Simulation summary

According to r2SCAN+U, CrWCl6 [No. 148] has a cell volume V (hexagonal axes) of 523.0 Å³ and a number of atoms in the cell of 24.

According to MACE-MPA-0+D3(BJ) (machine-learned potential), As2Se3 [P-3m1] has a volume of the conventional unit cell of 115.3 Å³ and a number of atoms in the cell of 5.

At the HSE06 level, BaPd2Cd [No. 59] shows a unit cell volume (Z = 2) of 207.3 Å³.

At the LDA level, HfRhCuAl [F-43m] shows a conventional cell volume (Z = 4) of 234.0 Å³ and a volume per atom of 14.63 Å³.

At the r2SCAN+rVV10 level, KRhRuCl6 [No. 149] shows a conventional cell volume (Z = 1) of 225.7 Å³ and a volume per atom of 25.08 Å³.

At the PET-OMat-S (machine-learned potential) level, WCrB8 [C2/m] shows a cell volume V of 161.1 Å³ and a number of formula units Z of 2.

According to r²SCAN, TaRuPt4Si [P4/mmm] has a unit-cell volume of 106.8 Å³ and a number of atoms in the cell of 7.

According to PET-MAD-S 1.6 (machine-learned potential), Fr2AsOCl5 [No. 107] has a unit cell volume (18 atoms) of 522.5 Å³ and a volume per atom of 29.03 Å³.

At the MACE-MPA-0+D3(BJ) (machine-learned potential) level, Bi4Zr3O12 [I4/mmm] shows a cell volume V of 553.6 Å³ and a number of atoms in the cell of 38.

At the PET-OMat-S (machine-learned potential) level, CdCrF6 [No. 148] shows a cell volume V (hexagonal axes) of 366.0 Å³ and a number of atoms in the cell of 24.

At the r²SCAN level, ZrPtGa [No. 189] shows a volume of the conventional unit cell (Z = 3) of 158.3 Å³.

At the Stillinger-Weber (force field) level, ordered CdS0.8Se0.2 [No. 44] shows a unit cell volume (20 atoms) of 507.7 Å³ and a volume per atom of 25.38 Å³.

At the r²SCAN level, BaO2 [Cmce] shows a volume of the unit cell of 846.7 Å³ and a number of atoms in the cell of 48.

According to LAK, In2O2Te [I4/mmm] has a volume of the unit cell of 184.8 Å³ and a number of formula units Z of 2.

At the SCAN+rVV10 level, SrMg2SnSi [No. 107] shows a unit cell volume of 248.8 Å³ and a number of atoms in the cell of 10.

According to GGA-PBE, Ga2AlP3 [No. 119] has a unit cell volume of 250.3 Å³ and a number of atoms in the cell of 12.

At the SCC-DFTB (tight binding) level, 4H diamond (C) [No. 194] shows a cell volume V (8 atoms) of 45.09 Å³.

According to r²SCAN, Ti3O [No. 162] has a volume of the unit cell of 108.2 Å³ and a number of atoms in the cell of 8.

According to r2SCAN+rVV10, NiPS3 [No. 12] has a unit cell volume of 370.2 Å³ and a number of atoms in the cell of 20.

According to CHGNet 0.3.0 (machine-learned potential), stannite Cu2CdSnSe4 [I-42m] has a unit-cell volume of 406.3 Å³, a number of atoms in the cell of 16 and a volume per atom of 25.39 Å³.

According to HSE06, YPdZn2Al [No. 44] has a unit-cell volume (Z = 2) of 185.0 Å³.

According to r²SCAN, Tl4InF5 [No. 79] has a cell volume of 410.4 Å³ and a number of atoms in the cell of 20.

According to r2SCAN+D3(BJ), Si2CGe [No. 186] has a unit cell volume (8 atoms) of 120.3 Å³.

At the GGA-PBEsol level, TaMoGa [No. 107] shows a cell volume (Z = 2) of 95.36 Å³.

At the PET-OMat-S (machine-learned potential) level, LaIr3B [Pm-3m] shows a unit cell volume (5 atoms) of 79.90 Å³.

According to GGA-PBEsol, Ga2Al2N3As [No. 35] has a conventional cell volume (Z = 2) of 214.3 Å³.

At the PET-OMat-S (machine-learned potential) level, Ca2ZnNAs [No. 11] shows a volume of the unit cell (Z = 2) of 200.3 Å³.

According to r²SCAN, ordered Si0.5Ge0.5O2 [No. 8] has a conventional cell volume of 392.6 Å³ and a number of atoms in the cell of 24.

According to SevenNet-0 (machine-learned potential), HfAgZn [P-6m2] has a unit-cell volume (Z = 1) of 54.58 Å³.

According to r²SCAN, SrHfSb2 [R-3m] has a cell volume V (hexagonal axes, 12 atoms) of 361.1 Å³.

At the MACE-MPA-0 (machine-learned potential) level, Te2SiO6 [No. 14] shows a cell volume V of 265.6 Å³ and a number of formula units Z of 2.

According to MS0, MnRhPtAl [No. 216] has a unit cell volume (Z = 4) of 221.7 Å³.